Simulation summary

Ca12Al14O33 (I-4) was studied in rev-vdW-DF2, where its volume of the unit cell equals 1732 Å³, its number of atoms in the cell equals 118 and its volume per atom equals 14.68 Å³.

Within DFT-r2SCAN, Ti2CuPdAl2 (No. 12) is found to have a unit cell volume of 181.1 Å³, a number of atoms in the cell of 12 and a volume per atom of 15.09 Å³.